Computed values

## Ba3Pb2B3O9Br (C222_1, No. 20)
DFT (r2SCAN) results
remark: signs depend on the cell's orientation
Pockels coefficient (r52): 0.46 pm/V
Pockels coefficient (r41): 0.44 pm/V
Pockels coefficient (r63): 0.02 pm/V